DFT results

Task: estimate the DFT-PBE result for MgSiF6 in Fm-3m.
Answer: cell volume V 409.0 Å³ and number of formula units Z 4

Task: estimate the PBEsol+D3(BJ) result for Al1 As2 Ga2 Sb1 in I-4m2.
Answer: cell volume V (Z = 2) 288.7 Å³

Task: estimate the DFT-r2SCAN result for the barium nickel germanide BaNi2Ge2 in Pnma.
Answer: cell volume V (Z = 4) 411.4 Å³

Task: estimate the r2SCAN+SOC result for C1 Ca1 Se1 Zr1 in P3m1.
Answer: cell volume V 105.0 Å³ and number of formula units Z 1

Task: estimate the DFT-PBEsol result for Hf4TiMo intermetallic in Amm2.
Answer: cell volume V 235.8 Å³ and number of formula units Z 2

Q: What does PET-OMat-S+D3(BJ) (machine-learned potential) give for Al3 Co3 Li3 Nb2 V1 in Imm2?
A: The cell volume V is 296.2 Å³ and the number of formula units Z is 2.

Task: estimate the SevenNet-0+D3(BJ) (machine-learned potential) result for the magnesium cadmium telluride MgCdTe2 in R3m.
Answer: cell volume V (hexagonal axes, 12 atoms) 405.5 Å³

Task: estimate the DFT-PBEsol result for Sr2Zn3 intermetallic in P-3m1.
Answer: cell volume V 143.3 Å³ and number of atoms in the cell 5

Q: What does PBE+D3 give for the zinc indium sulfide Zn3In2S6 in P3m1?
A: The cell volume V (11 atoms) is 235.7 Å³ and the volume per atom is 21.43 Å³.

Q: What does DFT-PBEsol give for Cs1 K2 Li3 O12 Se3 in Imm2 (remark: doubtful: the cell's symmetry or starting geometry may have kept it from a lower structure)?
A: The cell volume V is 793.1 Å³ and the number of formula units Z is 2.

Task: estimate the DFT (LDA) result for Ga3AlBAs5 in Imm2.
Answer: cell volume V 405.0 Å³ and number of atoms in the cell 20

Task: estimate the DFT (LDA) result for Si in Ia-3.
Answer: cell volume V (16 atoms) 282.5 Å³

Q: What does DFT-PBEsol give for Ta2GaAl intermetallic in Pmmm?
A: The cell volume V is 65.16 Å³ and the number of atoms in the cell is 4.

Q: What does PET-OMat-S (machine-learned potential) give for Lu3NiGa2Al3 intermetallic in P-62m?
A: The cell volume V (9 atoms) is 167.5 Å³ and the volume per atom is 18.62 Å³.

Q: What does r2SCAN+rVV10 give for the rubidium magnesium chloride Rb4Mg3Cl10 in I4/mmm?
A: The cell volume V is 885.4 Å³ and the number of formula units Z is 2.

Task: estimate the DFT-PBEsol result for TlCdInI3Br3 in P1.
Answer: cell volume V (9 atoms) 330.1 Å³ and volume per atom 36.68 Å³